{"formula": "MnNiTe", "sg": "R3m", "xc": "DFT-HSE06", "net magnetic moment [μB per atom]": 0.00}
{"formula": "tetragonal MnFe2Pt", "sg": "I4/mmm, No. 139", "case": "(100) face, slab thickness = 5.4 Å", "xc": "DFT-HSE06", "remark": "not the ground state", "net magnetic moment [μB per atom]": 2.74}